Computed values

Formula, Space group, System, Theory, Result
Cr₂La₃N₆, I4/mmm, nonmagnetic calculation, r2SCAN, density 6.82 g/cm³; cohesive energy 5.47 eV/atom; states at Fermi level 0.618 per eV per atom
CuLuSrTe₃, Cmcm, -, r2SCAN+rVV10, volume 28.6 Å³ per atom
L12 Ga₃Sc, Pm3̄m, -, PBEsol+SOC, density of states within about 0.2 eV of the Fermi level 0.410 states/eV per atom
Fe₂Sr₄O₇, C2/m, -, r2SCAN+U, calculated band gap 2.15 eV